First-principles data

Q: What does PBEsol give for GeSiN2O in P21?
A: The unit cell volume (Z = 2) is 128.9 Å³.

Task: estimate the PBEsol result for Os (osmium) in P6_3/mmc.
Answer: unit cell volume (2 atoms) 27.75 Å³

Task: estimate the PBE result for Al2PAs in P-4m2.
Answer: unit cell volume 88.84 Å³ and number of atoms in the cell 4

Q: What does PBEsol give for LaIn2 in P6/mmm?
A: The cell volume V is 81.05 Å³ and the number of formula units Z is 1.

Task: estimate the HSE06 result for Ba3Te2O9 in R-3c.
Answer: unit-cell volume (hexagonal axes, 84 atoms) 1294 Å³

Q: What does rMS-RPBEl give for Pb2STe in R-3m?
A: The volume of the unit cell (hexagonal axes) is 367.9 Å³ and the number of formula units Z is 3.

Q: What does PBEsol give for LaScP in I4/mmm?
A: The conventional cell volume is 270.9 Å³, the number of atoms in the cell is 12 and the volume per atom is 22.57 Å³.

Task: estimate the PBEsol result for Ni4Pt4Cu in I4/mmm.
Answer: volume of the unit cell (Z = 2) 229.8 Å³

Q: What does MACE-MPA-0 (machine-learned potential) give for stannite copper cadmium tin sulfide in I-42m?
A: The volume of the unit cell (Z = 2) is 348.3 Å³.

Q: What does r²SCAN+rVV10 give for Co3Bi2S2 in C2/m?
A: The conventional cell volume is 494.8 Å³, the number of atoms in the cell is 28 and the volume per atom is 17.67 Å³.

Task: estimate the PET-OMAD-S (machine-learned potential) result for LaCuOTe in P4/nmm.
Answer: cell volume V (8 atoms) 156.8 Å³

Task: estimate the r²SCAN+rVV10 result for CsAgBr2 in P4/nmm.
Answer: volume of the unit cell (Z = 2) 277.9 Å³ and volume per atom 34.74 Å³

Q: What does MACE-MPA-0 (machine-learned potential) give for GaAlO3 in R32?
A: The unit cell volume (hexagonal axes, 30 atoms) is 280.0 Å³.

Task: estimate the r²SCAN result for NiCu2Zn2 in I4/mmm.
Answer: volume of the conventional unit cell (Z = 2) 119.0 Å³

Task: estimate the rev-vdW-DF2 result for AlGeS3 in P-31m.
Answer: unit cell volume 202.8 Å³ and number of atoms in the cell 10

Task: estimate the r²SCAN result for W2N3 (ditungsten trinitride) in P6_322.
Answer: volume of the unit cell 215.6 Å³ and number of formula units Z 4

Q: What does BLYP give for Y6In2GaP3 in C2/m?
A: The unit cell volume is 645.2 Å³ and the number of formula units Z is 2.

Q: What does PBEsol give for η-AuSn4 in Ccce?
A: The conventional cell volume (Z = 4) is 498.0 Å³ and the volume per atom is 24.90 Å³.

Q: What does r²SCAN give for HfZrCu2Si4 in P4mm?
A: The unit cell volume is 122.2 Å³ and the number of formula units Z is 1.

Task: estimate the HSE06 result for NaAg3In4S8 in R-3m.
Answer: unit-cell volume (hexagonal axes, Z = 3) 965.3 Å³

Task: estimate the PBE result for HfSnSi2O8 in Imm2.
Answer: unit-cell volume 249.6 Å³ and number of formula units Z 2

Task: estimate the PBEsol+U result for PrMn2Ge2 in I4/mmm.
Answer: cell volume V 170.6 Å³ and number of atoms in the cell 10

Task: estimate the r²SCAN result for CaTl2Sn in P4/mmm.
Answer: conventional cell volume (Z = 1) 111.0 Å³ and volume per atom 27.75 Å³

Q: What does SevenNet-l3i5 (machine-learned potential) give for Ge7Si in Amm2?
A: The volume of the conventional unit cell is 372.3 Å³ and the number of formula units Z is 2.

Q: What does r²SCAN+SOC give for ZnAl4P4S in R3m?
A: The conventional cell volume (hexagonal axes, 30 atoms) is 611.3 Å³ and the volume per atom is 20.38 Å³.

Task: estimate the MACE-MPA-0 (machine-learned potential) result for ε-dititanium nitride.
Answer: volume of the conventional unit cell (6 atoms) 73.85 Å³

Q: What does MS-PBEl give for Ba2C2Te in C2/m?
A: The unit-cell volume is 322.3 Å³ and the number of atoms in the cell is 10.

Q: What does r²SCAN give for Sr2GaAlS5 in Cmc2_1?
A: The volume of the conventional unit cell is 799.9 Å³ and the number of atoms in the cell is 36.

Task: estimate the r²SCAN result for OsBeSi in Pnma.
Answer: volume of the conventional unit cell (Z = 4) 142.8 Å³

Q: What does r²SCAN give for BaBi6O in P-3m1?
A: The cell volume (Z = 2) is 556.6 Å³.

Task: estimate the r²SCAN+rVV10 result for Tl2Sc2Bi2S in I4/mmm.
Answer: cell volume (14 atoms) 413.4 Å³

Task: estimate the PBEsol result for Fe2PBr in R3m.
Answer: unit cell volume (hexagonal axes) 212.5 Å³ and number of atoms in the cell 12